[r2SCAN] rhombohedral CsTlI₂F₄ in R3̄m: volume of the conventional unit cell (hexagonal axes) = 599.3 Å³, number of formula units Z = 3
[rev-vdW-DF2] rhombohedral GeSb₂Se₄ in R3m: unit-cell volume (hexagonal axes, Z = 3) = 545.8 Å³